Simulation summary

Q: What does r2SCAN with HSE06 band edges give for the gallium vacancy in Ga1 Mg2 N4 Sb1 (Pmn21, No. 31) (in equilibrium with the phases into which the crystal would decompose) (remark: further charges may be stable)?
A: The defect formation energy at mid-gap is 4.69 eV.

Q: What does r2SCAN with HSE06 band edges give for N on O's site in BiTeO4 (C2) (site 4c at 0.1 0.3 0.36, in the growth that favours it most)?
A: The defect formation energy at mid-gap is 3.68 eV.

Task: estimate the r2SCAN with HSE06 band edges result for interstitial Fe in zinc-blende GaAs (F-43m) (in the growth that favours it most).
Answer: defect formation energy at mid-gap 2.42 eV

Q: What does r2SCAN+rVV10 with HSE06 band edges give for P on Si's site in SiSe2 (I4/mcm) (in the growth that favours it most)?
A: The defect formation energy at mid-gap is 0.96 eV.

Q: What does r2SCAN with HSE06 band edges give for an aluminum-on-tin substitution in wurtzstannite CZTS (in the growth that favours it most)?
A: The defect formation energy at mid-gap is 0.27 eV.

Q: What does r2SCAN with HSE06 band edges give for hydrogen in an interstitial position in Ca3 In1 P3 (Pnma, No. 62) (in the growth that favours it most)?
A: The defect formation energy at mid-gap is 1.06 eV.

Q: What does r2SCAN with HSE06 band edges give for an iron-on-calcium substitution in cubic antiperovskite Ca3BiN (in the growth that favours it most) (remark: further charges may be stable)?
A: The defect formation energy at mid-gap is 1.07 eV.

Q: What does r2SCAN+rVV10 with HSE06 band edges give for an antimony-on-tellurium substitution in vacancy-ordered double perovskite cesium tellurium iodide (in equilibrium with the phases into which the crystal would decompose)?
A: The defect formation energy at mid-gap is 0.43 eV.

Task: estimate the r2SCAN with HSE06 band edges result for an oxygen-on-nitrogen substitution in ordered Ga0.5Al0.5N (P3m1, No. 156) (site 1b at 1/3 2/3 0.87, in the growth that favours it most) (remark: further charges may be stable).
Answer: defect formation energy at mid-gap 0.43 eV

Task: estimate the r2SCAN with HSE06 band edges result for C on O's site in wollastonite (CaSiO3) (P-1) (site 2i at 0.27 0.32 0.28, in the growth that favours it most).
Answer: defect formation energy at mid-gap 3.85 eV

Task: estimate the r2SCAN with HSE06 band edges result for hydrogen in an interstitial position in Ag2 Er1 Se4 Tb1 (Cmm2, No. 35) (in the growth that favours it most) (remark: further charges may be stable).
Answer: defect formation energy at mid-gap 1.97 eV

Q: What does r2SCAN with HSE06 band edges give for a fluorine-on-oxygen substitution in Al2 La4 O9 (P21/c, No. 14) (site 4e at 0.43 0 0.11, in the growth that favours it most) (remark: further charges may be stable)?
A: The defect formation energy at mid-gap is -1.15 eV.

Q: What does r2SCAN+rVV10 with HSE06 band edges give for a fluorine-on-iodine substitution in PtI3 (platinum triiodide) (C2/c, No. 15) (site 8f at 0.13 0.43 0.14, in equilibrium with the phases into which the crystal would decompose)?
A: The defect formation energy at mid-gap is 0.31 eV.

Task: estimate the r2SCAN with HSE06 band edges result for Be on B's site in SrMgB2O5 (P21/c) (site 4e at 0.18 0.09 0.43, in the growth that favours it most).
Answer: defect formation energy at mid-gap 1.06 eV

Q: What does r2SCAN+rVV10 with HSE06 band edges give for Cl on Se's site in Ga7Se10 (R32) (site 9d at 0.59 0 0, in the growth that favours it most) (remark: further charges may be stable)?
A: The defect formation energy at mid-gap is 0.88 eV.

Q: What does r2SCAN+rVV10 with HSE06 band edges give for the nitrogen vacancy in Cd(CH4N2S)2(SCN)2·2H2O (P-1, No. 2) (site 2i at 0.31 0.15 0.08, in equilibrium with the phases into which the crystal would decompose)?
A: The defect formation energy at mid-gap is 1.99 eV.

Task: estimate the r2SCAN with HSE06 band edges result for an aluminum-on-silicon substitution in O10 Si3 Sr1 Y2 (P-1, No. 2) (site 2i at 0.17 0.86 0.33, in the growth that favours it most) (remark: further charges may be stable).
Answer: defect formation energy at mid-gap -0.18 eV

Task: estimate the r2SCAN with HSE06 band edges result for P on As's site in ZnSnAsP (I212121) (in the growth that favours it most).
Answer: defect formation energy at mid-gap -0.04 eV

Q: What does r2SCAN with HSE06 band edges give for the aluminum vacancy in Al14 Ca11 O32 (C2, No. 5) (site 2a at 0 0.74 0, in the growth that favours it most) (remark: further charges may be stable)?
A: The defect formation energy at mid-gap is 5.86 eV.

Q: What does r2SCAN with HSE06 band edges give for the oxygen self-interstitial in Cs3 Li1 O16 Ti7 (P1, No. 1) (in the growth that favours it most)?
A: The defect formation energy at mid-gap is 1.84 eV.

Q: What does r2SCAN with HSE06 band edges give for Bi vacancy in Bi2(SeO3)3 (P21/c) (site 4e at 0.33 0.13 0.69, in the growth that favours it most)?
A: The defect formation energy at mid-gap is 1.12 eV.

Q: What does r2SCAN with HSE06 band edges give for an indium-on-cadmium substitution in Cd1 Ga1 N1 O1 (Pca21, No. 29) (in equilibrium with the phases into which the crystal would decompose)?
A: The defect formation energy at mid-gap is -0.77 eV.

Task: estimate the r2SCAN with HSE06 band edges result for hydrogen in an interstitial position in ordered Cd0.5Zn0.5S (Pmc21, No. 26) (in the growth that favours it most).
Answer: defect formation energy at mid-gap 1.53 eV

Task: estimate the r2SCAN+rVV10 with HSE06 band edges result for a niobium-on-copper antisite defect in Ag1 Cu2 Nb1 Se4 (P-42m, No. 111) (in the growth that favours it most).
Answer: defect formation energy at mid-gap 3.11 eV